Simulation summary

Au2La5NRh in Cmc21, #36; DFT (r2SCAN); Bader partial charge averaged over La sites 1.41 e; Bader partial charge averaged over Rh sites -1.71 e; Bader partial charge averaged over Au sites -1.80 e; Bader partial charge averaged over N sites -1.73 e
CaAgZnCl5 in C2/c; r2SCAN+rVV10; Vzz(Zn) 1.60 ×10²¹ V/m²; Zn-site field-gradient asymmetry parameter 0.10; magnitude of the Zn quadrupole coupling constant 4.73 MHz; highest ν_NQR(Zn) 1.42 MHz
CaGa2SrZn2 in P-3m1, #164; DFT (r2SCAN); C11 128 GPa; C12 22.5 GPa; C13 20.4 GPa; C33 71.8 GPa; C44 29.8 GPa; C14 0.3 GPa
CGe4 in R3m, #160, +1% (0001) biaxial strain; PET-OMat-S (machine-learned potential); strain energy Es 1.788 meV per atom; mean in-plane normal stress in the tension-positive convention 1.484 GPa
CInSc2V in P4/mmm, #123; DFT (r2SCAN); Vzz(Sc) -7.90 ×10²¹ V/m²; Sc-site field-gradient asymmetry parameter 0.18; magnitude of the Sc quadrupole coupling constant 42.0 MHz; highest ν_NQR(Sc) 8.98 MHz; Vzz(V) -13.4 ×10²¹ V/m²; V-site field-gradient asymmetry parameter 0.00
GeIr4Si3Zr4 in Pm, #6; MACE-MPA-0 (machine-learned potential); cell volume per atom 16.5 A^3/atom
amorphous Si67Al25La8 oxynitride with 11% N; a learned potential; density 2.844 g/cm3; atomic density 73.198 atoms/nm³; mean cationic coordination number 4.288
AgCd2GaTe4 in I-42m; r2SCAN+rVV10; m* of holes parallel to the (001) plane 0.63 m0; mh* along c 0.46 m0
Hf2Ti3Sb2 in C2/m; DFT (r2SCAN); formation energy from the elements -0.45 eV per atom
Fe2Ni7 in P-62m; PBEsol+DMFT; largest screened d-shell local moment in the paramagnetic phase 2.421 μB; maximum equal-time d-shell moment 2.691 μB
CaHfN2 in R-3m, P2/m order; RPA@r2SCAN; energy per atom referenced to the R-3m atomic arrangement -0.184 meV per atom
AgNi4Se8 in F-43m, #216, uniaxial strain ε = +2.4% along [111]; PBEsol+DMFT; largest screened d-shell local moment in the paramagnetic phase 0.118 μB; maximum equal-time d-shell moment 1.101 μB; effective mass enhancement 1.155
magnesium arsenate in I-4, #82; DFT (r2SCAN); bulk modulus divided by modulus of rigidity 1.90; longitudinal sound velocity 7.10 km s⁻¹; transverse sound velocity 3.95 km s⁻¹; mean acoustic wave velocity 4.40 km s⁻¹; Debye temperature θD 586 K; glass limit of κ_lat 1.7 W m⁻¹ K⁻¹
CNSe2Y4 in P2/m, #10; DFT (r2SCAN); worst-axis resistivity scaling figure of merit ρ0 × λ 33.3 ×10⁻¹⁶ Ω m²
GaIrS2Sn in Cm, #8; DFT (r2SCAN) (remark: signs depend on the cell's orientation); piezoelectric coefficient d31 -0.1 pC/N; piezoelectric coefficient d32 1.2 pC/N; piezoelectric coefficient d33 -1.8 pC/N; piezoelectric coefficient d35 -0.8 pC/N
NpO8P2Ra in C2/c, #15; DFT (r2SCAN); formation energy from the elements -3.06 eV per atom